Simulation summary

Q: What does DFT-r2SCAN give for RbLi₂F₃ (rubidium lithium fluoride) in I4/mmm?
A: The average Bader charge of Rb is 0.88 e, the average Bader charge of Li is 0.91 e and the average Bader charge of F is -0.90 e.

Task: estimate the r²SCAN+SOC result for the (100) surface of TaAlB in Cmcm (9.9 Å film).
Answer: calculated VBM–CBM gap 0.0 eV

Task: estimate the DFT-r2SCAN result for In₂SnTeO₈ in Cmmm.
Answer: principal EFG component Vzz at the In site 7.95 ×10²¹ V/m², η of the EFG at In 0.44, unsigned quadrupole coupling constant (QCC) of In 148 MHz, highest nuclear quadrupole resonance frequency of indium 24.3 MHz, principal EFG component Vzz at the Sn site -20.3 ×10²¹ V/m² and η of the EFG at Sn 0.85

Task: estimate the HLE17 result for a (112̄0) slab of MgScIr₂Ga₂ intermetallic in P3̄m1 (8.7 Å film) (remark: doubtful).
Answer: density of electronic states g(E) within roughly 0.2 eV on either side of the Fermi level 0.495 states/eV per atom

Task: estimate the DFT-r2SCAN result for Pd₂AlBi intermetallic in P4/mmm.
Answer: Bi 6p orbital occupancy per atom 3.1 and centre of gravity of the occupied Bi 6p states with respect to the Fermi energy -3.68 eV

Q: What does DFT-r2SCAN give for CaAgSi in Imm2?
A: The rigidity modulus is 43.2 GPa, the modulus of elasticity in tension is 107 GPa, the Poisson's ratio is 0.24, the ρ is 4.75 g/cm3, the K is 67.9 GPa and the Ranganathan–Ostoja-Starzewski anisotropy index is 0.25.

Q: What does r²SCAN+rVV10 with HSE06 band edges give for a rubidium-on-thallium antisite (Rb_Tl) in Rb₃Tl₂I₅ (rubidium thallium iodide) in C2/m (in the growth that favours it most)?
A: The defect formation energy of the 0 charge state for EF at the valence band edge is 0.00 eV.

Task: estimate the r²SCAN + spin-orbit coupling result for Ta4FeCu in P4/mcc.
Answer: m_orb(Ta) for M ∥ c -0.010 μ_B, m_orb(Fe) for M ∥ c 0.087 μ_B and orbital moment of Fe for a-axis magnetisation 0.032 μ_B

Task: estimate the DFT-r2SCAN result for La₂CoAuC (lanthanum cobalt gold carbide) in P4/mmm.
Answer: average Bader charge of La 1.54 e, average Bader charge of Co -0.12 e, average Bader charge of Au -1.40 e and average Bader charge of C -1.56 e

Q: What does DFT-r2SCAN give for Sc₅Sn₃ intermetallic in P6₃/mcm?
A: The ε2^inter(0.5 eV) is 27, the ε2^inter(0.75 eV) is 21, the ε2^inter(1 eV) is 20, the ε2^inter(1.25 eV) is 22, the ε2^inter(1.5 eV) is 28 and the ε2^inter(2 eV) is 20.

Task: estimate the DFT-HSE06 result for IrCdTlH₆ (iridium cadmium thallium hydride) in P312.
Answer: calculated smallest direct band-gap energy Eg,dir 3.03 eV, calculated E_gap with SO coupling 1.92 eV and calculated direct gap Eg,dir with spin-orbit coupling included 2.53 eV

Q: What does r²SCAN+rVV10 give for the (110) surface of C8H6Br2CdN4 in Cmcm (ending in H over CN (out of CNBr2) and 2 N, from the bulk band edges)?
A: The surface ionization potential (IP) is 6.6 eV.